DFT results

[DFT-r2SCAN] Th7Fe3 in P6_3mc, hexagonal: Fe-site V_zz = -3.85 ×10²¹ V/m², asymmetry parameter η of the Fe EFG tensor = 0.68